First-principles data

Within Boltzmann equation in r2SCAN+U, AlIr2V3O12 (Imm2) (temperature: 300, grain: 50) is found to have an average phonon linewidth-to-frequency ratio at 300 K from the Boltzmann transport equation with r2SCAN+U of 0.91 %.